DFT (r2SCAN) predicts that intermetallic Ta2FeIr9 (space group P4/mmm) has a tantalum 5d density of states at the Fermi energy per eV per tantalum atom of 0.20, an iron 3d density of states at the Fermi energy per eV per iron atom of 0.31 and an iridium 5d density of states at the Fermi energy per eV per iridium atom of 0.54. DFT (r2SCAN) predicts that intermetallic CoNi (space group C2) has a plasma frequency ω_p of 6.21 eV, a root-mean-square Fermi velocity of 4.12 ×10⁵ m/s, a resistivity–mean free path product (ρλ) of 8.18 ×10⁻¹⁶ Ω m², a min. plasma freq. of 6.13 eV, a plasma frequency along the direction where it is highest of 6.28 eV and a ρλ along the most favorable axis of 7.09 ×10⁻¹⁶ Ω m². r2SCAN+rVV10 with HSE06 band edges predicts that trigonal SrZn2As2 (0001) covered by monoclinic HZO (001) [ferroelectric hafnia (100)] has a valence band step from SrZn2As2 to HfZrO4 of -4.82 eV and a conduction band step from SrZn2As2 to HfZrO4 of -0.18 eV. DFT (r2SCAN) predicts that a (0001)-oriented surface of intermetallic Hf6Zn7 (space group R-3m) has a γ_surf of 1.82 J/m². r2SCAN+rVV10 predicts that the rubidium lead bismuth antimonide Rb2Pb2BiSb (space group P3m1) has a ⟨V_Bader⟩(Rb) of 31.5 Å^3, a ⟨V_Bader⟩(Pb) of 43.2 Å^3, a ⟨V_Bader⟩(Bi) of 47.6 Å^3 and a ⟨V_Bader⟩(Sb) of 46.4 Å^3. r2SCAN with HSE06 band edges gives a Se-on-S antisite (Se_S) in Zn2SeS (space group R3m) (in the growth that favours it most) a defect formation energy of the 0 charge state for E_F at the valence band edge of -0.09 eV. DFT (r2SCAN) gives Zr3GeO8 (space group C2/m) a theoretical density of 5.502 g/cc, a mean nearest-neighbor separation of 1.981 Å, an a of 9.419 Å, a lattice constant b of 6.360 Å, a unit-cell parameter c of 4.779 Å and an angle between the a and c axes of the conventional cell of 90.19 degrees. DFT (r2SCAN) gives intermetallic BaMg2Ag2Sn2 (space group R-3m) an abs(C_Q) for Mg of 1.72 MHz, a highest pure quadrupole resonance frequency of magnesium of 0.515 MHz, an EFG tensor eigenvalue V_zz for Ag of 7.84 ×10²¹ V/m², a η of the EFG at Ag of 0.00, an EFG tensor eigenvalue V_zz for Sn of -2.32 ×10²¹ V/m² and a η of the EFG at Sn of 0.00. RS-DDH gives alpha-Bi2SeO5 (space group Aem2) a calculated band gap of 4.52 eV. DFT (r2SCAN) gives intermetallic ZrCoAl4 (space group Pmma) an abs(C_Q) for Co of 24.7 MHz and a highest pure quadrupole resonance frequency of cobalt of 4.86 MHz. DFT (PBEsol) gives intermetallic Mn4Ir2Co (space group R-3m) a DOS within ~0.2 eV of E_F of 1.135 states/eV per atom, a spin polarization near E_F of 55.15 % and a maximum spin magnetic moment on a single atom of 3.153 μ_B. HSE06+SOC gives electrons as charge carriers in BaLaMgSbO6 (space group F-43m) a Seebeck coefficient (1e+18 cm⁻³ doping, 600 K) of -605 μV K⁻¹, a Seebeck coefficient (1e+19 cm⁻³ doping, 600 K) of -409 μV K⁻¹, a Seebeck coefficient (1e+20 cm⁻³ doping, 600 K) of -223 μV K⁻¹ and a Seebeck coefficient (1e+21 cm⁻³ doping, 600 K) of -62 μV K⁻¹. r2SCAN+rVV10 predicts that NbP2S6 (space group P1) has a single-layer total magnetization of 1 μB per formula unit, a layer thickness d (between outermost atomic centres) of 3.29 Å, a bulk layer spacing d of 6.34 Å and a shortest interlayer contact distance d_min of 3.65 Å. DFT (r2SCAN) predicts that TaNb2Co9 (space group R-3m) has an on-site magnetic moment m_Ta of -0.28 μ_B and an on-site magnetic moment m_Nb of -0.34 μ_B. r2SCAN+rVV10 predicts that the bismuth indium oxide BiInO2 (space group Cmcm) has a mean atomic volume of 17.4 Å³ per atom. DFT (PBEsol) gives intermetallic TaFe6Ga (space group P4/mmm) an a of 3.550 Å, a unit-cell parameter c of 7.591 Å, a theoretical density of 10.17 g/cc, a mean nearest-neighbor separation of 2.510 Å, a shortest Ta nearest-neighbour distance of 2.510 Å and a distance from Ta to its farthest first-shell neighbor of 2.664 Å. DFT (r2SCAN) predicts that La4Ni2Pd5 (space group P2/m) has a 11 component of the elastic stiffness tensor in Voigt notation of 124 GPa, a 12 component of the elastic stiffness tensor in Voigt notation of 66.0 GPa, a 13 component of the elastic stiffness tensor in Voigt notation of 70.9 GPa, a 22 component of the elastic stiffness tensor in Voigt notation of 123 GPa, a 23 component of the elastic stiffness tensor in Voigt notation of 67.8 GPa and a 33 component of the elastic stiffness tensor in Voigt notation of 131 GPa. DFT (r2SCAN) predicts that BiVS2 (space group P-1) has a N(E_F) of 0.27 per eV per atom. hybrid DFT (HSE06) predicts that the zinc beryllium telluride Zn3BeTe4 (space group P-43m) has a calculated smallest valence-to-conduction band separation at the same k-point of 2.81 eV, a calculated E_gap with SO coupling of 2.47 eV and a calculated direct gap E_g,dir with spin-orbit coupling included of 2.50 eV. DFT (r2SCAN) predicts that monoclinic barium bismuthate (space group C2/m) has a m*_DOS (electrons) of 0.32 m_e, an effective conduction band density of states (300 K) of 4.5e+18 cm⁻³, a ΔE to next CB of 4.22 eV, a hole effective mass of 0.66 m_e, a m*_DOS,h of 2.8 m_e and a valence-band effective DOS at 300 K of 1.2e+20 cm⁻³. r2SCAN+rVV10 predicts that tungsten diselenide monolayer/thallium (10-10) has a work of adhesion W_adh for rigid separation of 0.379 J/m², a vertical distance between the monolayer and the surface of 3.12 Å, a work function Φ of the contact of 3.67 eV and a ΔE_vac on adding the sheet of 0.314 eV. r2SCAN+SOC gives holes in Sr2GeTe2S2 (space group P21/m) (remark: The undoped crystal's own electrons and holes change the coefficient by 10 μV/K or more up to 10¹⁸ per cm³ at 600 K and up to 10¹⁹ at 900 K, and the second set's often at heavier doping and lower temperature too. Those values hang on the gap, and on giving electrons and holes the same relaxation time. r2SCAN usually makes a gap too narrow. HSE06 gives these bands a gap of 0.99 eV) a maximum S²σ/τ at 300 K of 3.0 ×10¹⁰ W/(m K² s), a maximum S²σ/τ at 600 K of 8.1 ×10¹⁰ W/(m K² s) and a maximum S²σ/τ at 900 K of 13 ×10¹⁰ W/(m K² s). r2SCAN+rVV10 gives SrLaSeS (space group R3m) a reflectance at 450 nm of 9 %, a reflectance at 550 nm of 12 %, a reflectance at 633 nm of 16 % and a reflectance at 650 nm of 14 %. DFT (r2SCAN) gives the gallium aluminum arsenide GaAl3As4 (space group I-42m) a lattice thermal conductivity along the a axis at 300 K from the Boltzmann transport equation with r2SCAN of 47.85 W/mK, a lattice thermal conductivity along the b axis at 300 K (BTE, r2SCAN) of 47.85 W/mK, a c-axis lattice thermal conductivity at 300 K from the Boltzmann transport equation with r2SCAN of 46.19 W/mK, a r2SCAN BTE mean free path Λ_50 at 50% thermal conductivity accumulation at 300 K of 362.2 nm, a mean κ_lat at 300 K with no phonon–isotope scattering (r2SCAN phonon BTE) of 48.00 W/mK and a four-phonon (4ph) share of scattering among the phonons responsible for heat transport at 300 K from the Peierls–Boltzmann equation in r2SCAN of 10.0 %. r2SCAN+SOC predicts that intermetallic ZrPdAg (space group P4/nmm) has a mean atomic volume of 18.2 Å³ per atom. DFT (r2SCAN) predicts that NaO3 (space group Imm2) has a sodium phonon band centre of 181 cm-1 and an oxygen phonon band centre of 403 cm-1. hybrid DFT (HSE06) predicts that BeCdHgSe3 (space group P3m1) (+0.5% biaxial strain in the (0001) plane) has a strain component in the direction normal to (0001) of -0.346 %. DFT (r2SCAN) gives ZrCoZn4 (space group Pmma) (remark: metallic, and in good metals electrons carry most of the heat) a B/G ratio of 2.40, a longitudinal acoustic velocity of 4.85 km s⁻¹, a transverse sound velocity of 2.51 km s⁻¹, a Debye-averaged speed of sound of 2.81 km s⁻¹, a Debye temperature θ_D of 340 K and an amorphous limit of the lattice thermal conductivity of 0.91 W/mK. PET-MAD-S 1.6 (machine-learned potential) gives GaAl4As5 (space group Cm) a mean atomic volume of 22.9 Å³ per atom. SevenNet-0+D3(BJ) (machine-learned potential) gives Sr2TeI2 (space group R-3m) an elastic modulus C44 of 6.94 GPa and a Poisson's ratio (Voigt–Reuss–Hill average) of 0.298. DFT (PBEsol) predicts that a (0 1 1)-oriented surface of uranium molybdenum carbide UMoC2 (space group Pnma) has a WF of 2.70 eV. r2SCAN with HSE06 band edges predicts that Cl substituting for O (Cl_O) in orthorhombic caesium sulfate (site 4c at 0.44 0.25 0.59) has a (0/+) thermodynamic transition level above the valence band edge of 3.09 eV, a (0/+) thermodynamic transition level below the conduction band edge of 3.93 eV, a (-/0) thermodynamic transition level above the valence band edge of 3.61 eV and a (-/0) thermodynamic transition level below the conduction band edge of 3.41 eV.